{"formula": "LaMnRhSi2", "sg": "No. 119", "xc": "DFT-r2SCAN", "average La Bader charge [e]": 1.51, "average Mn Bader charge [e]": 0.50, "average Rh Bader charge [e]": -1.04, "average Si Bader charge [e]": -0.48}
{"formula": "Tl9ThTe6", "sg": "No. 87", "xc": "r2SCAN+rVV10", "average Tl Bader charge [e]": 0.36, "average Th Bader charge [e]": 1.96, "average Te Bader charge [e]": -0.86}
{"formula": "La6Ni2Al", "sg": "Immm", "xc": "DFT-r2SCAN", "average La Bader charge [e]": 0.76, "average Ni Bader charge [e]": -1.53, "average Al Bader charge [e]": -1.50}
{"formula": "MgWO4", "sg": "C2/c", "xc": "r2SCAN+rVV10", "average Mg Bader charge [e]": 1.78, "average W Bader charge [e]": 3.06, "average O Bader charge [e]": -1.21}
{"formula": "PbCd3(CO3)4", "sg": "No. 155", "xc": "DFT-r2SCAN", "average Pb Bader charge [e]": 1.55, "average Cd Bader charge [e]": 1.46, "average C Bader charge [e]": 2.37, "average O Bader charge [e]": -1.28}
{"formula": "Ba3CaNp2O9", "sg": "No. 5", "xc": "r2SCAN+U", "average Ba Bader charge [e]": 1.59, "average Ca Bader charge [e]": 1.57, "average Np Bader charge [e]": 2.63, "average O Bader charge [e]": -1.29}
{"formula": "CrTiVO6", "sg": "No. 102", "xc": "r2SCAN+U", "average Cr Bader charge [e]": 1.94, "average Ti Bader charge [e]": 2.40, "average V Bader charge [e]": 2.41, "average O Bader charge [e]": -1.13}
{"formula": "Ca3SbP", "sg": "Pmmn", "xc": "r2SCAN+rVV10", "average Ca Bader charge [e]": 1.40, "average Sb Bader charge [e]": -2.07, "average P Bader charge [e]": -2.12}
{"formula": "SrCa2YSe4", "sg": "No. 10", "xc": "r2SCAN+rVV10", "average Sr Bader charge [e]": 1.43, "average Ca Bader charge [e]": 1.46, "average Y Bader charge [e]": 1.82, "average Se Bader charge [e]": -1.54}
{"formula": "LaErS3", "sg": "P21/m", "xc": "DFT-r2SCAN", "average La Bader charge [e]": 1.93, "average Er Bader charge [e]": 1.97, "average S Bader charge [e]": -1.30}
{"formula": "C15H18Br3ClO3", "sg": "No. 5", "xc": "r2SCAN+rVV10", "average O Bader charge [e]": -1.09, "average Br Bader charge [e]": -0.14, "average Cl Bader charge [e]": -0.30}
{"formula": "Zr4SnC2", "sg": "Cmcm", "xc": "DFT-r2SCAN", "average Zr Bader charge [e]": 1.49, "average Sn Bader charge [e]": -1.60, "average C Bader charge [e]": -2.19}